tetragonal Zn2AsAt (I-42d, no. 122) | r²SCAN+SOC | valence-band split-off energy 1.31 eV | valence-band spin splitting 0.00 meV | conduction-band spin splitting Δc 0.00 meV
tetragonal FeNiGe4 (I4/mcm, no. 140) | DFT (r2SCAN) | DOS at the Fermi level 0.34 per eV per atom
2H-WSe2 (P6_3/mmc, no. 194), vacancy-Mo pair (V_Se–Mo_W) | hybrid DFT (HSE06) | binding energy of the complex for Mo_W⁰ + V_Se⁰ -> (Mo_W–V_Se)⁰ (positive means attraction) -0.03 eV | binding energy of the complex for Mo_W⁰ + V_Se⁻¹ -> (Mo_W–V_Se)⁻¹ (positive means attraction) 0.20 eV
amorphous lanthanum tantalum germanium oxide (La0.42Ta0.31Ge0.27O1.945) | r²SCAN+rVV10 (remark: a learned potential made the glass) | ⟨Z*⟩ of Ge 3.52 e | ⟨Z*⟩ of La 4.24 e | ⟨Z*⟩ of O -2.26 e | ⟨Z*⟩ of Ta 5.37 e